| Formula | Space group | System | Functional | Remark | Result |
|---|---|---|---|---|---|
| Pb2OF2 | P42/nmc | holes | r2SCAN with spin–orbit coupling | - | thermopower at 600 K for a doping level of 1e+18 cm⁻³ 813 uV/K; thermopower at 600 K for a doping level of 1e+19 cm⁻³ 615 uV/K; thermopower at 600 K for a doping level of 1e+20 cm⁻³ 417 uV/K; thermopower at 600 K for a doping level of 1e+21 cm⁻³ 221 uV/K |
| Ge1 Si1 | #216 | Agᵢ migration, ordered zinc-blende, q=+1 | r2SCAN meta-GGA | - | 3D migration barrier 0.40 eV |
| Cl2 F4 Rb2 S1 | #87 | - | mBEEF | - | V/N 24.4 A^3/atom |
| a-Ge₅Se₈₁S₁₄ | - | - | r2SCAN+rVV10 | a learned potential made the glass | density 3.939 g/cm3; Young's modulus of elasticity 11.659 GPa; average coordination number 2.103; mean bond length 2.324 Å; formation energy relative to the pure elements 0.049 eV per atom |